Calculated properties

- rhombohedral ZnCd3S2Se2 (R3m, rhombohedral): PET-MAD-S 1.6 (machine-learned potential) unit cell volume (hexagonal axes) 491.7 Å³, number of formula units Z 3, volume per atom 20.49 Å³
- rhombohedral Ti2V3Fe (R-3m, rhombohedral): SevenNet-0 (machine-learned potential) unit cell volume (hexagonal axes, 18 atoms) 259.1 Å³
- B5P3N2 (R3m): DFT-r2SCAN unit cell volume (hexagonal axes) 281.9 Å³, number of formula units Z 3
- tetragonal Ti2VMo5 (I4/mmm, tetragonal): DFT-r2SCAN unit cell volume (Z = 2) 244.0 Å³
- trigonal In2Al2AsBi3 (P3m1, trigonal): LAK unit cell volume (8 atoms) 279.7 Å³
- monoclinic NaSbS2 (C2/m, monoclinic): DFT-r2SCAN unit cell volume (16 atoms) 372.0 Å³, volume per atom 23.25 Å³
- tetragonal IrNi5Zn4 (P4/mmm, tetragonal): DFT-r2SCAN unit cell volume 117.4 Å³, number of formula units Z 1, volume per atom 11.74 Å³
- Ti3Sn (Pm-3m): DFT-HSE06 unit cell volume 71.01 Å³, number of formula units Z 1, volume per atom 17.75 Å³
- wurtzite AgBr: GFN1-xTB (tight binding) unit cell volume (Z = 2) 126.5 Å³
- monoclinic Ti2VC2 (C2/m, monoclinic): DFT-r2SCAN unit cell volume 230.8 Å³, number of formula units Z 4, volume per atom 11.54 Å³
- YNbO4 (P2/c): r2SCAN+D3(BJ) unit cell volume (Z = 2) 145.2 Å³
- tetragonal Ba2BiTaO6 (P4/mmm, tetragonal): DFT (LDA) unit cell volume (Z = 1) 153.8 Å³, volume per atom 15.38 Å³